Q: What does GGA-PBE give for tetragonal Ca2PbMnO6 [I4/m, #87]?
A: The cell volume V is 253.6 Å³ and the number of formula units Z is 2.

Task: estimate the TM result for CdZnTe2 [I-42d].
Answer: cell volume V (16 atoms) 494.1 Å³

Q: What does PET-MAD-S 1.6 (machine-learned potential) give for trigonal Rb2NaRhBr6 [P-3m1, #164]?
A: The cell volume V is 327.5 Å³ and the number of atoms in the cell is 10.

Q: What does r²SCAN give for monoclinic BaCr2O7 [C2/c, #15]?
A: The cell volume V (Z = 16) is 2566 Å³.